DFT results

## tetragonal MgZn₃S₄ in #121
r2SCAN meta-GGA results
remark: signs depend on the cell's orientation
SHG coefficient d14: -6.85 pm/V

## monoclinic K₂ZnBr₄ in #4
r2SCAN meta-GGA results
remark: signs depend on the cell's orientation
SHG coefficient d22: -0.97 pm/V
SHG coefficient d23: 0.32 pm/V
SHG coefficient d16: 0.24 pm/V
SHG coefficient d14: -0.01 pm/V

## rhombohedral CdS in #160
r2SCAN meta-GGA results
remark: signs depend on the cell's orientation
SHG coefficient d33: 14.0 pm/V
SHG coefficient d31: -7.33 pm/V
SHG coefficient d22: 4.07 pm/V

## hexagonal Ca₃SiO₅ in #186
r2SCAN meta-GGA results
remark: signs depend on the cell's orientation
SHG coefficient d33: -0.95 pm/V
SHG coefficient d31: 0.68 pm/V

## HfTiS6 in Pm
r2SCAN meta-GGA results
remark: signs depend on the cell's orientation
SHG coefficient d33: -32.0 pm/V
SHG coefficient d32: 24.2 pm/V
SHG coefficient d31: 13.5 pm/V
SHG coefficient d11: -3.12 pm/V
SHG coefficient d13: 1.14 pm/V
SHG coefficient d12: -0.87 pm/V

## tetragonal AgMg₂AlTe₄ in #121
r2SCAN meta-GGA results
remark: signs depend on the cell's orientation
SHG coefficient d14: -19.0 pm/V

## tetragonal Mg₂AuInSe₄ in #121
r2SCAN meta-GGA results
remark: signs depend on the cell's orientation
SHG coefficient d14: -4.52 pm/V

## trigonal HfSeS in #156
r2SCAN meta-GGA results
remark: signs depend on the cell's orientation
SHG coefficient d22: 53.7 pm/V
SHG coefficient d31: 14.9 pm/V
SHG coefficient d33: -10.2 pm/V

## half-Heusler ScNiSb in F-43m
r2SCAN meta-GGA results
remark: signs depend on the cell's orientation
SHG coefficient d14: -144 pm/V